Computed values

Task: estimate the HSE06 hybrid DFT result for interstitial hydrogen in Na2K4Si6O15 [#15].
Answer: (1−/1+) CTL above the VBM 4.49 eV and (1−/1+) CTL below the CBM 1.50 eV

Q: What does r2SCAN meta-GGA give for Zn5AuSc6 [#65]?
A: The ε2^inter(3 eV) is 11 and the ε2^inter(5 eV) is 7.0.

Task: estimate the r2SCAN meta-GGA result for Al2Ca3As4 [#58] (at 600 K).
Answer: lattice contribution to the thermal conductivity 2.0 W m⁻¹ K⁻¹, κ_lat without phonon-isotope scattering 2.0 W m⁻¹ K⁻¹, lattice thermal conductivity at a grain size of 100 nm 1.7 W m⁻¹ K⁻¹, phonon thermal diffusivity Dph 1.2 mm²/s, constant-volume volumetric heat capacity ρc_v 1.68 MJ/(m³ K) and heat-capacity-weighted anharmonic linewidth-to-frequency ratio in percent 2.7

Q: What does DFT (PBEsol) give for Al9Nb2Ti [#69] (at 5 GPa)?
A: The average volume per atom is 15.1 Å³ per atom.

Task: estimate the r2SCAN meta-GGA result for IrRhZrHf [#216].
Answer: optical dielectric constant (real part, 633 nm) -3.9 and imaginary relative permittivity (2nk) at 633 nm 6.9

Q: What does r2SCAN+rVV10 give for ZrSc3Na3Te8 [#166]?
A: The nearest-neighbour bond length d(Sc–Te) is 2.93 Å, the nearest-neighbour bond length d(Zr–Te) is 2.94 Å and the nearest-neighbour bond length d(Na–Te) is 3.17 Å.

Q: What does r2SCAN+rVV10 with HSE06 band edges give for Cl on Se's site in γ-InSe [R3m] (site 3a at 0 0 0.28, in the growth that favours it most)?
A: The energy of defect formation with the Fermi level at the gap centre is 0.65 eV.

Q: What does r2SCAN+rVV10 give for RbZnInBr4 [P21/m]?
A: The energy above hull (E_hull) is 9 meV per atom, the cohesive energy is 2.82 eV/atom and the ρ is 4.25 g/cm^3.

Task: estimate the mTASK result for Sb [C2/m].
Answer: computed energy gap 0.00 eV
In the lab, Sb (amorphous) shows a band gap of 0.1 eV.

Task: estimate the r2SCAN meta-GGA result for InCrTi2 [#123].
Answer: enthalpy of formation -0.14 eV/atom

Task: estimate the r2SCAN+U result for Rb2Ce2Fe4O9 [Cmmm].
Answer: computed energy gap 0.25 eV

Task: estimate the r2SCAN+rVV10 result for MoRb10As14O2S2I2 [#1].
Answer: ρ 3.55 g/cm^3 and cohesive energy 3.19 eV/atom

Task: estimate the HSE06 with spin–orbit coupling result for electrons in Ba5Sn3 [I4/mcm].
Answer: maximum PF/τ at 300 K 5.0 ×10¹⁰ W/(m K² s), maximum PF/τ at 600 K 9.6 ×10¹⁰ W/(m K² s) and maximum PF/τ at 900 K 10 ×10¹⁰ W/(m K² s)

Task: estimate the r2SCAN meta-GGA result for CuGeAs2 [#122].
Answer: average volume per atom 21.2 Å³ per atom

Q: What does r2SCAN+rVV10 give for ThKRbBr6 [#163]?
A: The normalized first moment of the occupied Th 5f projected density of states about the VBM is -0.63 eV, the Br 4p orbital occupancy per atom is 5.5 and the normalized first moment of the occupied Br 4p projected density of states about the VBM is -0.89 eV.

Q: What does r2SCAN meta-GGA give for a neutral zirconium-site vacancy in Zr3Ge [#86] (site 8g at 0.03 0.57 0.24, Zr-rich)?
A: The E_f is 2.70 eV.